G₀W₀@r2SCAN run on tetragonal NaInTe2 [I4/mcm] finished: lowest direct r2SCAN+G0W0 bandgap = 1.88 eV, G₀W₀/r²SCAN gap difference Eg(direct) − Eg(fundamental) = 0.20 eV